Formula; Symmetry; System; Method; Remark; Energy gain of the trapped state over the delocalized state [eV]
tetragonal PbTiO3; #99; self-trapped hole polaron; r2SCAN; no self-trapped carrier was found; 0.00